Crystal, Symmetry, Case, Theory, Remark, Result
CaGaAlSe4, P4/nbm, electrons, HSE06+SOC, -, "Seebeck coefficient (1e+18 cm⁻³ doping, 600 K) -577 uV/K; Seebeck coefficient (1e+19 cm⁻³ doping, 600 K) -381 uV/K; Seebeck coefficient (1e+20 cm⁻³ doping, 600 K) -204 uV/K; Seebeck coefficient (1e+21 cm⁻³ doping, 600 K) -87 uV/K"
double perovskite Ba2ZnUO6, -, holes in the valence band, r2SCAN+SOC, -, "Seebeck coefficient (1e+18 cm⁻³ doping, 600 K) 759 uV/K; Seebeck coefficient (1e+19 cm⁻³ doping, 600 K) 560 uV/K; Seebeck coefficient (1e+20 cm⁻³ doping, 600 K) 363 uV/K; Seebeck coefficient (1e+21 cm⁻³ doping, 600 K) 175 uV/K"
MgTiF6, R-3, electrons, r2SCAN+SOC, "The electrons are so heavy that they may hop rather than move in bands, which the calculation assumes", "Seebeck coefficient (1e+18 cm⁻³ doping, 600 K) -930 uV/K; Seebeck coefficient (1e+19 cm⁻³ doping, 600 K) -731 uV/K; Seebeck coefficient (1e+20 cm⁻³ doping, 600 K) -533 uV/K; Seebeck coefficient (1e+21 cm⁻³ doping, 600 K) -333 uV/K"
Mg2CdSe3, "Cc, No. 9", electrons as charge carriers, r2SCAN+SOC, -, "Seebeck coefficient (1e+18 cm⁻³ doping, 600 K) -377 uV/K; Seebeck coefficient (1e+19 cm⁻³ doping, 600 K) -190 uV/K; Seebeck coefficient (1e+20 cm⁻³ doping, 600 K) -60 uV/K"
Er2O2(CN2), "P-3m1, No. 164", electrons as charge carriers, r2SCAN+SOC, -, "Seebeck coefficient (1e+18 cm⁻³ doping, 600 K) -548 uV/K; Seebeck coefficient (1e+19 cm⁻³ doping, 600 K) -352 uV/K; Seebeck coefficient (1e+20 cm⁻³ doping, 600 K) -171 uV/K; Seebeck coefficient (1e+21 cm⁻³ doping, 600 K) -74 uV/K"
Zn2SiTe4, "I-42m, No. 121", holes in the valence band, HSE06+SOC, -, "Seebeck coefficient (1e+18 cm⁻³ doping, 600 K) 611 uV/K; Seebeck coefficient (1e+19 cm⁻³ doping, 600 K) 414 uV/K; Seebeck coefficient (1e+20 cm⁻³ doping, 600 K) 224 uV/K; Seebeck coefficient (1e+21 cm⁻³ doping, 600 K) 82 uV/K"
LiLaGe2, "Pnma, No. 62", holes in the valence band, HSE06+SOC, -, "Seebeck coefficient (1e+18 cm⁻³ doping, 600 K) 6 uV/K; Seebeck coefficient (1e+19 cm⁻³ doping, 600 K) 6 uV/K; Seebeck coefficient (1e+20 cm⁻³ doping, 600 K) 7 uV/K; Seebeck coefficient (1e+21 cm⁻³ doping, 600 K) 6 uV/K"
BaSrInNbO6, "F-43m, No. 216", electrons as charge carriers, r2SCAN+SOC, -, "Seebeck coefficient (1e+18 cm⁻³ doping, 600 K) -827 uV/K; Seebeck coefficient (1e+19 cm⁻³ doping, 600 K) -628 uV/K; Seebeck coefficient (1e+20 cm⁻³ doping, 600 K) -430 uV/K; Seebeck coefficient (1e+21 cm⁻³ doping, 600 K) -233 uV/K"
RbK2PdF5, "P4/mbm, No. 127", holes in the valence band, r2SCAN+SOC, "The holes are so heavy that they may hop rather than move in bands, which the calculation assumes", "Seebeck coefficient (1e+18 cm⁻³ doping, 600 K) 841 uV/K; Seebeck coefficient (1e+19 cm⁻³ doping, 600 K) 642 uV/K; Seebeck coefficient (1e+20 cm⁻³ doping, 600 K) 444 uV/K; Seebeck coefficient (1e+21 cm⁻³ doping, 600 K) 242 uV/K"
Sn2SeS3, "Cm, No. 8", holes in the valence band, r2SCAN+SOC, "The undoped crystal's own electrons and holes change the coefficient by 10 μV/K or more up to 10¹⁸ per cm³ at 900 K, and the second set's often at heavier doping and lower temperature too. Those values hang on the gap, and on giving electrons and holes the same relaxation time. r2SCAN usually makes a gap too narrow. HSE06 gives these bands a gap of 1.79 eV", "Seebeck coefficient (1e+18 cm⁻³ doping, 600 K) 725 uV/K; Seebeck coefficient (1e+19 cm⁻³ doping, 600 K) 527 uV/K; Seebeck coefficient (1e+20 cm⁻³ doping, 600 K) 331 uV/K; Seebeck coefficient (1e+21 cm⁻³ doping, 600 K) 149 uV/K"
BaPtO2, "Cmcm, No. 63", holes in the valence band, r2SCAN+SOC, "The undoped crystal's own electrons and holes change the coefficient by 10 μV/K or more up to 10¹⁸ per cm³ at 900 K, and the second set's often at heavier doping and lower temperature too. Those values hang on the gap, and on giving electrons and holes the same relaxation time. r2SCAN usually makes a gap too narrow. HSE06 gives these bands a gap of 1.85 eV", "Seebeck coefficient (1e+18 cm⁻³ doping, 600 K) 745 uV/K; Seebeck coefficient (1e+19 cm⁻³ doping, 600 K) 546 uV/K; Seebeck coefficient (1e+20 cm⁻³ doping, 600 K) 347 uV/K; Seebeck coefficient (1e+21 cm⁻³ doping, 600 K) 141 uV/K"
PbZrO3, "Pnma, No. 62", holes in the valence band, r2SCAN+SOC, -, "Seebeck coefficient (1e+18 cm⁻³ doping, 600 K) 690 uV/K; Seebeck coefficient (1e+19 cm⁻³ doping, 600 K) 492 uV/K; Seebeck coefficient (1e+20 cm⁻³ doping, 600 K) 297 uV/K; Seebeck coefficient (1e+21 cm⁻³ doping, 600 K) 123 uV/K"
langasite-type Ba3Ga3NbSi2O14, -, holes in the valence band, HSE06+SOC, -, "Seebeck coefficient (1e+18 cm⁻³ doping, 600 K) 770 uV/K; Seebeck coefficient (1e+19 cm⁻³ doping, 600 K) 572 uV/K; Seebeck coefficient (1e+20 cm⁻³ doping, 600 K) 374 uV/K; Seebeck coefficient (1e+21 cm⁻³ doping, 600 K) 178 uV/K"
NbFeP, Pnma, electrons, r2SCAN+SOC, "The undoped crystal's own electrons and holes change the coefficient by 10 μV/K or more up to 10²¹ per cm³ at 300 K, up to 10²¹ at 600 K and up to 10²¹ at 900 K, and the second set's often at heavier doping and lower temperature too. Those values, of which some even have their sign reversed, hang on the overlap, and on giving electrons and holes the same relaxation time. r2SCAN can close a real gap", "Seebeck coefficient (1e+18 cm⁻³ doping, 600 K) -3 uV/K; Seebeck coefficient (1e+19 cm⁻³ doping, 600 K) -3 uV/K; Seebeck coefficient (1e+20 cm⁻³ doping, 600 K) -3 uV/K; Seebeck coefficient (1e+21 cm⁻³ doping, 600 K) -4 uV/K"
ZnInAlTe3Se, "P1, No. 1", electrons as charge carriers, r2SCAN+SOC, -, "Seebeck coefficient (1e+18 cm⁻³ doping, 600 K) -545 uV/K; Seebeck coefficient (1e+19 cm⁻³ doping, 600 K) -351 uV/K; Seebeck coefficient (1e+20 cm⁻³ doping, 600 K) -183 uV/K; Seebeck coefficient (1e+21 cm⁻³ doping, 600 K) -67 uV/K"
rocksalt ScN, "Fm-3m, No. 225", electrons as charge carriers, r2SCAN+SOC, "The undoped crystal's own electrons and holes change the coefficient by 10 μV/K or more up to 10¹⁹ per cm³ at 600 K and up to 10¹⁹ at 900 K, and the second set's often at heavier doping and lower temperature too. Those values hang on the gap, and on giving electrons and holes the same relaxation time. r2SCAN usually makes a gap too narrow. HSE06 gives these bands a gap of 0.91 eV", "Seebeck coefficient (1e+18 cm⁻³ doping, 600 K) -181 uV/K; Seebeck coefficient (1e+19 cm⁻³ doping, 600 K) -315 uV/K; Seebeck coefficient (1e+20 cm⁻³ doping, 600 K) -164 uV/K; Seebeck coefficient (1e+21 cm⁻³ doping, 600 K) -49 uV/K"